First-principles data

Crystal; Symmetry; Theory; Volume expansion upon H insertion [%]; Mean binding energy of hydrogen atoms in the host's interstices [eV]; Hydrogen atoms accommodated per host formula unit; Energy of the H-filled structure relative to competing phases [meV atom⁻¹]; Average volume change per H atom added [Å^3]
strontium cobalt gallium silicide Sr2Co4GaSi3; P4mm, No. 99; DFT-r2SCAN; 2.0; 0.07; 2; 166; 1.7